r²SCAN predicts that Tb₅S₇(010) (space group C2/m) (Tb₅S₇-terminated, with Tb₅S₇ beneath) has a tensile surface stress averaged over directions of 0.7 N/m.
r2SCAN+rVV10 gives the (10-2) surface of K2SnCl6 (space group P21/c) (ending in Cl over KCl) a tensile surface stress averaged over directions of 0.0 N/m.
r²SCAN predicts that SrAu₂Si₂(103) (space group I4/mmm) (Au-terminated, with Si beneath) has a tensile surface stress averaged over directions of 0.2 N/m.
r2SCAN+rVV10 predicts that LaAuSe₂(100) (space group Pbcm) (terminated by half a plane of Au, with Se beneath) has a tensile surface stress averaged over directions of 0.5 N/m.
r²SCAN predicts that the (100) face of rubidium tungstate (Rb₂WO₄) (space group C2/m) (Rb-terminated, with O beneath) has a tensile surface stress averaged over directions of 0.1 N/m.
r²SCAN predicts that the (001) surface of MoCoP (space group Pnma) (ending in Mo over P) has a tensile surface stress averaged over directions of 2.2 N/m.
r²SCAN predicts that Ti₃As(001) (space group P4₂/n) (terminated by As (out of TiAs), with Ti (out of TiAs) and Ti beneath) has a tensile surface stress averaged over directions of 1.2 N/m.
r²SCAN predicts that the (100) surface of Ca3HfZr2N6 (space group C2/m) (ending in N over CaZr, N, N and CaHf) has a tensile surface stress averaged over directions of 2.2 N/m.
r²SCAN gives La₃Ni(010) (space group Pnma) (La-terminated, with LaNi beneath) a tensile surface stress averaged over directions of 0.6 N/m.
r²SCAN predicts that Pr₃InO(110) (space group Pm3̄m) (terminated by half a plane of Pr, with PrInO beneath) has a tensile surface stress averaged over directions of 0.5 N/m.
r2SCAN+rVV10 predicts that the (100) surface of Sr2ZnBiP (space group P21/m) (ending in P over Sr) has a tensile surface stress averaged over directions of 0.7 N/m.
r2SCAN+rVV10 predicts that Rb₆HgSe₄(101̄0) (space group P6₃mc) (Rb-terminated, with 2 Rb beneath) has a tensile surface stress averaged over directions of 0.0 N/m.